{"formula": "Ca2 Si3 Zn1", "sg": "Imm2", "xc": "r2SCAN", "electrons per atom (filled shells, Zn 3d)": 9.9, "band centre from the Fermi level (filled shells, Zn 3d) [eV]": -7.76, "electrons per atom (filled shells, Si 3p)": 3.6, "band centre from the Fermi level (filled shells, Si 3p) [eV]": -3.13}
{"formula": "Bi2 La4 P1 S1", "sg": "Imma", "xc": "r2SCAN+rVV10", "mean Bader charge (La) [e]": 1.59, "mean Bader charge (Bi) [e]": -1.53, "mean Bader charge (P) [e]": -1.83, "mean Bader charge (S) [e]": -1.48}